Computed values

## Hg3(AsO4)Br [P213]
r2SCAN results
cell volume V (Z = 4): 620.3 Å³

## Hf5Ti4N10 [P2/m]
r2SCAN results
cell volume V: 213.4 Å³
number of atoms in the cell: 19